Crystal, Symmetry, Theory, Mean bond length at the Ac site for 7-fold coordination [angstrom], Mean bond length at the Lu site for 7-fold coordination [angstrom]
monoclinic AcLu₃O₆ (actinium lutetium oxide), "Cm, #8", GGA-PBEsol, 2.552, 2.385